DFT results

Compound, Symmetry, Method, Result
GdTiO3Cl, C2/m, r²SCAN, "bulk/shear modulus ratio 2.31; longitudinal sound velocity 5.45 km s⁻¹; S-wave velocity VS 2.85 km s⁻¹; mean sound speed 3.19 km s⁻¹; θ_Debye 383 K; κph,min 1.0 W/m-K"
Mg2WPt9, P4/mmm, r²SCAN, incompressibility 230 GPa
Cu2MgSiSeS3, Cm, HSE06, formation energy from the elements -0.81 eV per atom
CsKYb2P2, P4mm, r2SCAN+rVV10, F_vib(50 K) 20 meV atom⁻¹; F_vib(100 K) 12 meV atom⁻¹; F_vib(200 K) -17 meV atom⁻¹; F_vib(298 K) -58 meV atom⁻¹; F_vib(600 K) -228 meV atom⁻¹; F_vib(1000 K) -512 meV atom⁻¹